Simulation summary

Q: What does r2SCAN+rVV10 give for P-3m1 La2O3(0001) on P-3m1 CaZn2P2(0001)?
A: The work of interfacial separation is 1.57 J/m², the shortest interatomic distance across the interface is 2.04 angstrom and the interfacial dipole energy is -1.75 eV.